Computed values

According to r2SCAN+SOC, holes in Sr(OH)Cl (P63mc) (remark: The holes are so heavy that they may hop rather than move in bands, which the calculation assumes) has a maximum PF/τ at 300 K of 20 ×10¹⁰ W/(m K² s), a maximum PF/τ at 600 K of 22 ×10¹⁰ W/(m K² s) and a maximum PF/τ at 900 K of 22 ×10¹⁰ W/(m K² s).

According to r2SCAN+SOC, holes in Ge7Si25 (P1) (remark: The undoped crystal's own electrons and holes change the coefficient by 10 μV/K or more up to 10¹⁸ per cm³ at 600 K and up to 10¹⁹ at 900 K, and the second set's often at heavier doping and lower temperature too. Those values hang on the gap, and on giving electrons and holes the same relaxation time. r2SCAN usually makes a gap too narrow. HSE06 gives these bands a gap of 1.03 eV) has a maximum PF/τ at 300 K of 9.8 ×10¹⁰ W/(m K² s), a maximum PF/τ at 600 K of 31 ×10¹⁰ W/(m K² s) and a maximum PF/τ at 900 K of 55 ×10¹⁰ W/(m K² s).

At the HSE06+SOC level, holes in SnSO4 (Pnma) shows a maximum PF/τ at 600 K of 26 ×10¹⁰ W/(m K² s) and a maximum PF/τ at 900 K of 35 ×10¹⁰ W/(m K² s).

According to HSE06+SOC, conduction electrons in Cu3OPSe3 (Cm, monoclinic) has a maximum PF/τ at 300 K of 8.8 ×10¹⁰ W/(m K² s), a maximum PF/τ at 600 K of 27 ×10¹⁰ W/(m K² s) and a maximum PF/τ at 900 K of 44 ×10¹⁰ W/(m K² s).

According to r2SCAN+SOC, conduction electrons in Au2S (Pn-3m, cubic) has a peak thermoelectric power factor per relaxation time at 300 K for a thermopower magnitude of 100 μV/K or more of 16 ×10¹⁰ W/(m K² s).

According to r2SCAN+SOC, holes in BaOSb2Sr3 (I4mm, tetragonal) (remark: The undoped crystal's own electrons and holes change the coefficient by 10 μV/K or more up to 10¹⁸ per cm³ at 900 K, and the second set's often at heavier doping and lower temperature too. Those values hang on the gap, and on giving electrons and holes the same relaxation time. r2SCAN usually makes a gap too narrow. HSE06 gives these bands a gap of 1.13 eV) has a maximum PF/τ at 300 K of 4.9 ×10¹⁰ W/(m K² s), a maximum PF/τ at 600 K of 10 ×10¹⁰ W/(m K² s) and a maximum PF/τ at 900 K of 16 ×10¹⁰ W/(m K² s).

According to HSE06+SOC, conduction electrons in LaOSbZn (P4/nmm, tetragonal) has a maximum PF/τ at 300 K of 3.7 ×10¹⁰ W/(m K² s), a maximum PF/τ at 600 K of 9.5 ×10¹⁰ W/(m K² s) and a maximum PF/τ at 900 K of 15 ×10¹⁰ W/(m K² s).

According to HSE06+SOC, holes in ordered Ga0.25Al0.75P (P-43m, cubic) has a maximum PF/τ at 300 K of 20 ×10¹⁰ W/(m K² s), a maximum PF/τ at 600 K of 54 ×10¹⁰ W/(m K² s) and a maximum PF/τ at 900 K of 96 ×10¹⁰ W/(m K² s).

According to HSE06+SOC, holes in Ag2AlF5 (Immm) (remark: The holes are so heavy that they may hop rather than move in bands, which the calculation assumes) has a maximum PF/τ at 300 K of 9.1 ×10¹⁰ W/(m K² s), a maximum PF/τ at 600 K of 15 ×10¹⁰ W/(m K² s) and a maximum PF/τ at 900 K of 17 ×10¹⁰ W/(m K² s).

According to r2SCAN+SOC, conduction electrons in LiCa2C3H (P4/mbm, tetragonal) has a maximum PF/τ at 300 K of 9.9 ×10¹⁰ W/(m K² s), a maximum PF/τ at 600 K of 29 ×10¹⁰ W/(m K² s) and a maximum PF/τ at 900 K of 51 ×10¹⁰ W/(m K² s).

At the HSE06+SOC level, electrons in zinc-blende InAs (F-43m) shows a maximum PF/τ at 300 K of 0.57 ×10¹⁰ W/(m K² s), a maximum PF/τ at 600 K of 1.7 ×10¹⁰ W/(m K² s) and a maximum PF/τ at 900 K of 3.2 ×10¹⁰ W/(m K² s).

According to r2SCAN+SOC, holes in FTl (Pbcm, orthorhombic) has a maximum PF/τ at 300 K of 34 ×10¹⁰ W/(m K² s), a maximum PF/τ at 600 K of 67 ×10¹⁰ W/(m K² s) and a maximum PF/τ at 900 K of 79 ×10¹⁰ W/(m K² s).

According to r2SCAN+SOC, holes in orthorhombic SbZn (remark: The undoped crystal's own electrons and holes change the coefficient by 10 μV/K or more up to 10¹⁹ per cm³ at 600 K and up to 10¹⁹ at 900 K, and the second set's often at heavier doping and lower temperature too. Those values, of which some even have their sign reversed, hang on the gap, and on giving electrons and holes the same relaxation time. r2SCAN usually makes a gap too narrow. HSE06 gives these bands a gap of 0.57 eV) has a peak thermoelectric power factor per relaxation time at 900 K for a thermopower magnitude of 100 μV/K or more of 20 ×10¹⁰ W/(m K² s).

According to HSE06+SOC, conduction electrons in Al4CdSSb4 (R3m, rhombohedral) has a peak thermoelectric power factor per relaxation time at 300 K for a thermopower magnitude of 100 μV/K or more of 1.7 ×10¹⁰ W/(m K² s) and a peak thermoelectric power factor per relaxation time at 600 K for a thermopower magnitude of 100 μV/K or more of 4.3 ×10¹⁰ W/(m K² s).

At the r2SCAN+SOC level, conduction electrons in AgInSe2 (R3m, rhombohedral) (remark: The undoped crystal's own electrons and holes change the coefficient by 10 μV/K or more up to 10²⁰ per cm³ at 300 K, up to 10²⁰ at 600 K and up to 10²⁰ at 900 K, and the second set's often at heavier doping and lower temperature too. Those values hang on the overlap, and on giving electrons and holes the same relaxation time. r2SCAN can close a real gap. HSE06 gives these bands no gap) shows a maximum PF/τ at 300 K of 4.1 ×10¹⁰ W/(m K² s), a maximum PF/τ at 600 K of 6.5 ×10¹⁰ W/(m K² s) and a maximum PF/τ at 900 K of 10 ×10¹⁰ W/(m K² s).

At the HSE06+SOC level, conduction electrons in 4H-Se2Sn shows a maximum PF/τ at 300 K of 7.9 ×10¹⁰ W/(m K² s), a maximum PF/τ at 600 K of 22 ×10¹⁰ W/(m K² s) and a maximum PF/τ at 900 K of 42 ×10¹⁰ W/(m K² s).